First-principles data

Lu2TaNbN4O2 [Pm]; MACE-MPA-0 (machine-learned potential); volume of the unit cell 128.9 Å³; number of formula units Z 1